DFT results

monoclinic titanium manganese ruthenium phosphide TiMn3RuP4 (#12); r2SCAN+rVV10; volume per atom: 13.7 Å^3/atom
orthorhombic yttrium iridium germanide YIrGe (#62); DFT-r2SCAN; volume per atom: 18.7 Å^3/atom